crystal; space group; functional; remark; mixing enthalpy with respect to C2/m Ta2WTe6 and C2/m Ta2WS6 [meV atom⁻¹]
monoclinic Ta2WTe4S2; Cm; rev-vdW-DF2; doubtful: the cell and its end members may not have kept one structure; 11.71